Computed values

DFT (r2SCAN) predicts that tetragonal copper manganese arsenide has a cell volume (6 atoms) of 90.36 Å³.